CaMnO3 (Pnma) was studied in Boltzmann equation in r2SCAN+U (remark: without scattering by spins), where its ratio of maximum to minimum directional lattice thermal conductivity at room temperature from the Boltzmann transport equation with r2SCAN+U equals 1.05, its κ_lat along the lowest-conductivity axis (T = 300 K, BTE, r²SCAN+U) equals 8.48 W/(m·K), its average lattice thermal conductivity at room temperature from the Boltzmann transport equation with r2SCAN+U equals 8.76 W/(m·K) and its average lattice thermal conductivity at room temperature for a grain size of 20 nm (r2SCAN+U) equals 4.12 W/(m·K). Measurements on it find a thermal conductivity of 3.5 W/(m K) (orthorhombic perovskite, undoped, approximate).
La5Mo2O12 (C2) was studied in Boltzmann equation in r2SCAN+U (remark: without scattering by spins), where its ratio of maximum to minimum directional lattice thermal conductivity at room temperature from the Boltzmann transport equation with r2SCAN+U equals 1.30, its κ_lat along the lowest-conductivity axis (T = 300 K, BTE, r²SCAN+U) equals 3.76 W/(m·K) and its mean phonon thermal conductivity κph at room temperature calculated using r2SCAN with a Hubbard U correction equals 4.22 W/(m·K).